First-principles data

monoclinic Co2 Nb4 Pt1 Se12 (space group C2/m, monoclinic); r2SCAN+rVV10; D_calc 6.69 g/cc; energy relative to competing phases -2 meV atom⁻¹; crystal binding energy relative to isolated atoms 4.77 eV atom⁻¹; electronic density of states at the Fermi level N(EF) 0.15 per eV per atom
a-InTaO₄ deposited on Si; r2SCAN with hybrid band edges (remark: a learned potential made the glass; this method failed its lab check); CBO (insulator − the semiconductor) 0.303 eV; VBO (semiconductor − the insulator) 3.295 eV